Formula; Space group; Theory; ρλ figure of merit [10⁻¹⁶ Ω m²]; ρλ along the best axis [10⁻¹⁶ Ω m²]; Spin polarization of the current (negative for minority spin) [%]
Al3 C7 Hf4 Zr1; P63/mmc; r2SCAN meta-GGA; 45.0; 30.1; 0.00